Q: What does r2SCAN give for Ta3Rh3Sb4 (space group I-43d)?
A: The volume of the conventional unit cell (Z = 4) is 759.6 Å³.

Q: What does MACE-MPA-0 (machine-learned potential) give for B8 magnesium telluride?
A: The volume of the conventional unit cell is 106.4 Å³ and the number of atoms in the cell is 4.

Q: What does r²SCAN+rVV10 give for Li3TlHgSe3 (space group P2221)?
A: The volume of the conventional unit cell is 359.4 Å³, the number of formula units Z is 2 and the volume per atom is 22.46 Å³.

Task: estimate the r²SCAN+rVV10 result for BaGe2S5 (space group C2).
Answer: volume of the conventional unit cell 396.6 Å³ and number of formula units Z 2

Q: What does BEEF-vdW give for Ge4Se3S (space group Cm)?
A: The volume of the conventional unit cell (16 atoms) is 497.7 Å³ and the volume per atom is 31.11 Å³.

Q: What does HSE12 give for Co2NiGe2 (space group R3m)?
A: The volume of the conventional unit cell (hexagonal axes) is 173.4 Å³ and the number of formula units Z is 3.

Q: What does r2SCAN give for Tl2Hf4N3 (space group R-3m)?
A: The volume of the conventional unit cell (hexagonal axes, 27 atoms) is 424.2 Å³.

Q: What does PBEsol give for LaBr2Cl (space group Pm)?
A: The volume of the conventional unit cell is 229.4 Å³ and the number of atoms in the cell is 8.

Task: estimate the PBEsol result for rock-salt TlBr (space group Fm-3m).
Answer: volume of the conventional unit cell (8 atoms) 280.8 Å³

Q: What does PBEsol give for B11 TiCu?
A: The volume of the conventional unit cell (Z = 2) is 55.28 Å³.

Task: estimate the PBE result for NbZr3N4 (space group P4/mmm).
Answer: volume of the conventional unit cell 94.80 Å³ and number of formula units Z 1

Task: estimate the MACE-MPA-0 (machine-learned potential) result for MnSe (manganese selenide) (space group P63/mmc) (remark: not the ground state).
Answer: volume of the conventional unit cell (4 atoms) 80.53 Å³

Q: What does HSE06 give for Sr7Bi2O12 (space group R32)?
A: The volume of the conventional unit cell (hexagonal axes, Z = 3) is 1028 Å³.

Task: estimate the PBEsol result for NaLa2TaS6 (space group P21/c).
Answer: volume of the conventional unit cell (20 atoms) 443.6 Å³

Q: What does CHGNet 0.3.0+D3(BJ) (machine-learned potential) give for rhombohedral perovskite LAO?
A: The volume of the conventional unit cell (hexagonal axes) is 326.4 Å³ and the number of formula units Z is 6.

Q: What does r²SCAN+rVV10 give for K5NaHg3PbSn2 (space group Ama2)?
A: The volume of the conventional unit cell is 1699 Å³ and the number of atoms in the cell is 48.